When rubidium arsenate (Rb3AsO4) in P63, hexagonal is calculated with HSE06 hybrid DFT, the conventional cell volume is 430.7 Å³ and the number of atoms in the cell is 16.
We ran r2SCAN+rVV10 on CoGa2Te6V in P3m1, trigonal and found that its conventional cell volume is 541.8 Å³ and its number of atoms in the cell is 20.
We ran r2SCAN+rVV10 on Bi3BrI in C2/m, monoclinic and found that its unit cell volume (20 atoms) is 740.8 Å³.
We ran r2SCAN+rVV10 on Ac3AsCsSbTe2 in P2/m, monoclinic and found that its cell volume V (16 atoms) is 646.6 Å³.
When AlIn3N6Sc2 in P1, triclinic is calculated with DFT (PBEsol), the unit cell volume is 171.1 Å³ and the number of formula units Z is 1.
We ran DFT (PBEsol) on HfNb2MoO6 in R3 and found that its unit cell volume (hexagonal axes, Z = 3) is 343.6 Å³.
We ran r2SCAN meta-GGA on As2Ga2In5Sb5 in R3m, rhombohedral and found that its unit cell volume (hexagonal axes) is 1323 Å³ and its number of formula units Z is 3.
When B3Cu2I2N3 in P321, trigonal is calculated with r2SCAN+rVV10, the volume of the unit cell is 171.2 Å³ and the number of formula units Z is 1.
When BaCu4Se3 in Cmcm, orthorhombic is calculated with DFT (PBEsol), the unit cell volume is 616.0 Å³ and the number of formula units Z is 4.
We ran SCAN on HfNZr3 in Pm-3m, cubic and found that its volume of the conventional unit cell (5 atoms) is 93.26 Å³ and its volume per atom is 18.65 Å³.
When GaGe2Ni2Sb in R-3m, rhombohedral is calculated with r2SCAN meta-GGA, the unit cell volume (hexagonal axes, Z = 6) is 619.2 Å³.
We ran r2SCAN meta-GGA on AgCoH6Rb2 in P-3m1, trigonal and found that its unit cell volume is 151.4 Å³, its number of formula units Z is 1 and its volume per atom is 15.14 Å³.
When ordered MgS0.75Te0.25 in Pm, monoclinic is calculated with r2SCAN meta-GGA, the unit cell volume is 400.8 Å³, the number of atoms in the cell is 16 and the volume per atom is 25.05 Å³.
When BaBeGeO4 in Cm, monoclinic is calculated with r2SCAN meta-GGA, the cell volume V (Z = 2) is 202.2 Å³.
We ran r2SCAN meta-GGA on AlHf2Ni4Si3 in P-4m2, tetragonal and found that its conventional cell volume (Z = 1) is 135.7 Å³ and its volume per atom is 13.57 Å³.
We ran r2SCAN meta-GGA on IrOs3 in Fm-3m, cubic and found that its conventional cell volume is 233.1 Å³ and its number of atoms in the cell is 16.
When BPO4 in I222 is calculated with PBE+D3(BJ), the volume of the conventional unit cell (Z = 2) is 140.3 Å³.
We ran DFT (PBEsol) on MgNaO3P in Cmcm, orthorhombic and found that its conventional cell volume is 309.4 Å³, its number of atoms in the cell is 24 and its volume per atom is 12.89 Å³.
When InSeBr in Pnma is calculated with PBE+D3, the volume of the unit cell is 378.4 Å³ and the number of formula units Z is 4.
When LaNi3CuAl in P2/m is calculated with r2SCAN meta-GGA, the cell volume V is 90.24 Å³ and the number of atoms in the cell is 6.
We ran r2SCAN meta-GGA on CaNiSn2 in Cmcm, orthorhombic and found that its conventional cell volume (16 atoms) is 367.0 Å³.
We ran PET-OMAD-S (machine-learned potential) on Ge3Pb2Si3 in Pm, monoclinic and found that its unit cell volume is 202.4 Å³ and its number of formula units Z is 1.
We ran PET-OMAD-S (machine-learned potential) on Ag4BC in P4/mmm, tetragonal and found that its unit cell volume is 84.13 Å³ and its number of atoms in the cell is 6.
When AlC3Ge2NSi in Pm, monoclinic is calculated with HSE06 hybrid DFT, the unit-cell volume (Z = 1) is 89.39 Å³ and the volume per atom is 11.17 Å³.
When Ca2CuNi2O12V3 in P21/c, monoclinic is calculated with r2SCAN+U, the conventional cell volume is 1002 Å³, the number of atoms in the cell is 80 and the volume per atom is 12.52 Å³.
We ran sX-LDA on Cs2H4Pb in I4/mmm, tetragonal and found that its unit cell volume is 313.0 Å³ and its number of formula units Z is 2.
When sodium chromite (NaCrO2) in C2/m, monoclinic is calculated with MACE-MPA-0 (machine-learned potential), the conventional cell volume is 87.04 Å³ and the number of atoms in the cell is 8.
When Bi2GeMg in I-42d, tetragonal is calculated with B3PW91, the cell volume V is 552.0 Å³ and the number of atoms in the cell is 16.
We ran r2SCAN meta-GGA on Cd2OSe in Pnma and found that its volume of the unit cell (Z = 4) is 325.2 Å³.
We ran r2SCAN meta-GGA on L12 Cu3Au in Pm-3m and found that its unit cell volume (Z = 1) is 52.08 Å³.
We ran r2SCAN meta-GGA on AgGaPd2Se4 in Pmmn, orthorhombic and found that its unit-cell volume is 337.9 Å³ and its number of formula units Z is 2.
We ran r2SCAN meta-GGA on Cd2In3O8Sc in R-3m, rhombohedral and found that its cell volume (hexagonal axes, Z = 3) is 575.5 Å³.